Simulation summary

When Sc₂ON (space group I4₁/amd) is calculated with r2SCAN meta-GGA, the total spin moment is 0.00 μB per formula unit.

We ran r2SCAN+D3(BJ) on CeHCl₂ (space group P6₃/mmc) (remark: doubtful: the cell isn't fully relaxed; other calculations of this phase find no net moment) and found that its total spin moment is 1.0 μB per formula unit.

When Sc₂MoS (space group R3̄m) is calculated with HSE06 hybrid DFT (remark: another spin order may be lower), the total spin moment is 1.96 μB per formula unit.

When Sr₅Ru₃H₁₆ (space group R3m) is calculated with r2SCAN meta-GGA, the total spin moment is 0.00 μB per formula unit.

When Ba₃P₆O₆N₈ (space group P3̄) is calculated with r2SCAN meta-GGA, the total spin moment is 0.00 μB per formula unit.

We ran r2SCAN+U on Lu₂Cr₂O₇ (space group I4₁/a) and found that its total spin moment is 4.00 μB per formula unit.

When W₇TcSi₂ (space group P4/mmm) is calculated with r2SCAN meta-GGA, the total spin moment is 0.00 μB per formula unit.

When Sc(SH)S (space group Cmc2₁) is calculated with vdW-DF3-opt2, the total spin moment is 0.00 μB per formula unit.

When MoAsTeSe (space group P-3m1) is calculated with r2SCAN+D4, the total spin moment is 0.00 μB per formula unit.

We ran r2SCAN meta-GGA on Cu₃Mo₂O₉ (space group P1̄) (remark: the magnetic order is undecided) and found that its total spin moment is 1.00 μB per formula unit.

We ran r2SCAN meta-GGA on KGdSnO₄ (space group P4̄2₁m) (remark: the magnetic order is undecided) and found that its total spin moment is 0.00 μB per formula unit.

When MnCrF₄ (space group Cmmm) is calculated with DFT (PBEsol) (remark: another spin order may be lower), the total spin moment is 1.00 μB per formula unit.

When BaAu₃GaS₄ (space group C2/m) is calculated with r2SCAN meta-GGA, the total spin moment is 0.00 μB per formula unit.

We ran r2SCAN+rVV10 on Cu2HgSnS4 (space group I-42m) and found that its total spin moment is 0.00 μB per formula unit.

When AcICl₃ (space group P1̄) is calculated with r2SCAN+rVV10, the total spin moment is 0.00 μB per formula unit.

When Cs₂MoOBr₅ (space group I4mm) is calculated with DFT-LDA (remark: another spin order may be lower), the total spin moment is 1.00 μB per formula unit.

When Ba3FeRuO8 (space group R3m) is calculated with DFT (PBEsol) (remark: another spin order may be lower), the total spin moment is 4.86 μB per formula unit.

We ran DFT (PBE) on MoS3 (space group Im-3) and found that its total spin moment is 0.00 μB per formula unit.

When Mn4ZnGaC2 (space group P-6m2) is calculated with DFT-LDA (remark: other calculations of this phase find no net moment), the total spin moment is 7.37 μB per formula unit.

When LiSm₂Ir₂ (space group Immm) is calculated with r2SCAN meta-GGA (remark: 4f moments left out), the total spin moment is 0.00 μB per formula unit.

When MoVS₄ (space group P6̄m2) is calculated with DFT-LDA, the total spin moment is 0.01 μB per formula unit.

We ran r2SCAN+rVV10 on Sc₃PdAl₃Si₂ (space group P6̄2m) and found that its total spin moment is 0.00 μB per formula unit.

We ran HSE06 hybrid DFT on KNiRhCl₆ (space group P3̄1c) (remark: another spin order may be lower) and found that its total spin moment is 2.00 μB per formula unit.

When VRu₄Ge₃ (space group I4/mmm) is calculated with DFT (PBEsol) (remark: other calculations of this phase find no net moment), the total spin moment is 0.77 μB per formula unit.